Simulation summary

With r²SCAN, we obtain for ScMgRh₄Ga₂ (#123) a formation energy of -0.90 eV per atom.
With r2SCAN+U, we obtain for NbWO₅ (#85) a formation energy of -2.50 eV per atom.
With BEEF-vdW, we obtain for Sc₄PTeSeS (#10) (remark: doubtful: it includes the strain energy of another functional's geometry) a formation energy of -1.55 eV per atom.
With RPA@r2SCAN, we obtain for hexagonal Ni2In (P63/mmc) a formation energy of -0.04 eV per atom.
With r²SCAN, we obtain for Fe2PdPt4Cu (P4mm) a formation energy of -0.24 eV per atom.
Calculations on TiCr (#194) with r²SCAN yield a formation energy of 0.16 eV per atom.
Calculations on Co2ZnSn4 (R-3m) with r²SCAN yield a formation energy of 0.05 eV per atom.
Calculations on Fe2O(AsO4) (C2/m) with r2SCAN+U yield a formation energy of -1.56 eV per atom.
With MACE-MPA-0 (machine-learned potential), we obtain for ZrPtPdAu (Pmmm) a formation energy of -0.68 eV per atom.
Calculations on Sc₂Zr₂Tl₂C₃ (#164) with r²SCAN yield a formation energy of -0.72 eV per atom.
Calculations on ferroelectric tin thiohypodiphosphate with BLYP (remark: it relaxed far from the starting structure) yield a formation energy of -0.35 eV per atom.
Calculations on SnO₂ (tin dioxide) (#227) with GGA-PBEsol yield a formation energy of -1.49 eV per atom. As measured, SnO2 (rutile, P42/mnm) has a formation enthalpy of -138.8 kcal/mol.